DFT (r2SCAN) predicts that La$_2$Cu$_2$Ga$_3$ [Cmcm, No. 63] has an absorption of a small sphere in water (400 to 700 nm) of 16 μm²/μm³ and an absorption of a small sphere in water (700 to 1350 nm) of 6.2 μm²/μm³.

DFT (r2SCAN) predicts that Ni7GaP2 [I4/mmm] has an absorption of a small sphere in water (400 to 700 nm) of 20 μm²/μm³ and an absorption of a small sphere in water (700 to 1350 nm) of 4.1 μm²/μm³.

DFT (r2SCAN) gives HfV$_6$P$_4$ [P$\bar{6}$m2, No. 187] an absorption of a small sphere in water (400 to 700 nm) of 13 μm²/μm³ and an absorption of a small sphere in water (700 to 1350 nm) of 4.4 μm²/μm³.

DFT (r2SCAN) predicts that Zr$_2$ZnAl [Cmmm, No. 65] has an absorption of a small sphere in water (400 to 700 nm) of 15 μm²/μm³ and an absorption of a small sphere in water (700 to 1350 nm) of 6.3 μm²/μm³.

DFT (r2SCAN) gives AcPd$_2$Al$_3$ [P6/mmm, No. 191] an absorption of a small sphere in water (400 to 700 nm) of 21 μm²/μm³ and an absorption of a small sphere in water (700 to 1350 nm) of 7.1 μm²/μm³.

DFT (r2SCAN) predicts that Rh$_2$FeGa [P4/mmm, No. 123] has an absorption of a small sphere in water (400 to 700 nm) of 9.8 μm²/μm³ and an absorption of a small sphere in water (700 to 1350 nm) of 3.2 μm²/μm³.

DFT (r2SCAN) gives Hf$_3$Mo$_2$Pt [P$\bar{3}$m1, No. 164] an absorption of a small sphere in water (400 to 700 nm) of 14 μm²/μm³ and an absorption of a small sphere in water (700 to 1350 nm) of 4.4 μm²/μm³.

DFT (r2SCAN) predicts that GaZr$_3$N$_2$ [P6$_3$/mmc, No. 194] has an absorption of a small sphere in water (400 to 700 nm) of 18 μm²/μm³ and an absorption of a small sphere in water (700 to 1350 nm) of 4.0 μm²/μm³.

DFT (r2SCAN) gives Sc4HfPt5 [P4/mmm] an absorption of a small sphere in water (400 to 700 nm) of 32 μm²/μm³ and an absorption of a small sphere in water (700 to 1350 nm) of 5.5 μm²/μm³.

DFT (r2SCAN) predicts that SrAgIn$_{11}$ [C2/m, No. 12] has an absorption of a small sphere in water (400 to 700 nm) of 6.4 μm²/μm³ and an absorption of a small sphere in water (700 to 1350 nm) of 1.7 μm²/μm³.

DFT (r2SCAN) gives Sc$_3$Cu$_8$ [C2/m, No. 12] an absorption of a small sphere in water (400 to 700 nm) of 18 μm²/μm³ and an absorption of a small sphere in water (700 to 1350 nm) of 5.6 μm²/μm³.

r2SCAN+rVV10 gives KYCuS$_3$ [P2$_1$/m, No. 11] an absorption of a small sphere in water (400 to 700 nm) of 4.0 μm²/μm³ and an absorption of a small sphere in water (700 to 1350 nm) of 8.0 μm²/μm³.